r²SCAN+rVV10 gives ZrOTe (P4/nmm) a rms displacement along one axis at 0 K (Zr) of 0.035 Å, a rms displacement along one axis at 0 K (O) of 0.052 Å and a rms displacement along one axis at 0 K (Te) of 0.037 Å.
r²SCAN predicts that the (20-21) surface of Re6IrB3 (P63mc) has a surface energy of 3.38 J/m2.
r²SCAN with HSE06 band edges gives Dy-site Ca in DyPS4 (I4_1/acd) (site 8a at 0 0.25 0.38, in the growth that favours it most) (remark: further charges may be stable) a formation energy with Fermi level at valence band top (charge +1) of 0.88 eV, a formation energy with Fermi level at valence band top (charge 0) of 0.86 eV and a formation energy with Fermi level at valence band top (charge -1) of 1.47 eV.
r²SCAN gives YScPd2Al4 (Amm2) an interband ε2 (0.5 eV) of 42, an interband ε2 (0.75 eV) of 29, an interband ε2 (1 eV) of 27, an interband ε2 (1.25 eV) of 30, an interband ε2 (1.5 eV) of 26 and an interband ε2 (2 eV) of 18.
r²SCAN gives NbP2O7 (Pca2_1) an electrons per atom (filled shells, Nb 4d) of 2.7, a band centre from the valence band top (filled shells, Nb 4d) of -5.71 eV, an electrons per atom (filled shells, P 3p) of 0.9, a band centre from the valence band top (filled shells, P 3p) of -8.51 eV, an electrons per atom (filled shells, O 2p) of 4.8 and a band centre from the valence band top (filled shells, O 2p) of -6.34 eV.
r²SCAN gives RhHf3S6 (R-3) a plasma frequency of 1.46 eV, a rms Fermi velocity of 2.31 ×10⁵ m/s, a resistivity times mean free path of 57.9 ×10⁻¹⁶ Ω m², a lowest plasma frequency of 1.22 eV, a highest plasma frequency of 1.57 eV and a resistivity times mean free path along best axis of 50.3 ×10⁻¹⁶ Ω m².
r²SCAN gives antiperovskite Ho3InN a reflectance (450 nm) of 48 %, a reflectance (550 nm) of 56 %, a reflectance (633 nm) of 56 % and a reflectance (650 nm) of 56 %.
r²SCAN+rVV10 gives Y4TeSe5 (C2/m) (at 600 K) a lattice thermal conductivity within one 100 nm grain (a) of 1.1 W/(m K), a lattice thermal conductivity within one 100 nm grain (b) of 2.0 W/(m K) and a lattice thermal conductivity within one 100 nm grain (c) of 0.87 W/(m K).
PBEsol+U gives Sr2MnO4 (I4/mmm) an electronic permittivity of 6.27, a lowest optical vibration at Γ of 129 cm⁻¹, a highest vibration at Γ, with the longitudinal shift of 719 cm⁻¹, a lowest polar vibration of 178 cm⁻¹ and a static birefringence of 1.22.
r²SCAN predicts that Mn2PdS4 (Fd-3m) has a field gradient Vzz (Mn) of -1.13 ×10²¹ V/m², a field gradient's asymmetry (Mn) of 0.00, a quadrupole coupling size (Mn) of 8.98 MHz, a highest NQR line (Mn) of 2.69 MHz, a field gradient Vzz (Pd) of 0.00 ×10²¹ V/m² and a field gradient Vzz (S) of 1.71 ×10²¹ V/m².
MACE-MPA-0 (machine-learned potential) predicts that BaCo2Ge2 (I4/mmm) (remark: without LO-TO splitting) has a highest zone-center phonon frequency of 269 cm-1.
r²SCAN+rVV10 predicts that hexagonal BN(0001) on a TiS2(0001) substrate has a work of separation of 0.34 J/m², a shortest distance across of 3.29 Å and an interface dipole of -0.31 eV.
r²SCAN+U predicts that Bi4Cu3V2O14 (P-1) has a nearest neighbours (V–O) of 1.70 Å, a nearest neighbours (Cu–O) of 1.92 Å and a nearest neighbours (Bi–O) of 2.23 Å.
r²SCAN+U gives SrLa2GeO6 (P2_1/c) (no spin) a volume of 13.9 Å³/atom.
r²SCAN predicts that Pd2Cu2Au5 (P-1) has a plasma frequency of 6.54 eV, a rms Fermi velocity of 9.45 ×10⁵ m/s, a resistivity times mean free path of 11.3 ×10⁻¹⁶ Ω m², a lowest plasma frequency of 5.64 eV, a highest plasma frequency of 7.02 eV and a resistivity times mean free path along best axis of 9.98 ×10⁻¹⁶ Ω m².
r²SCAN predicts that LiAg2NbSeS3 (Cm) has a mean electron effective mass of 1.31 m_e.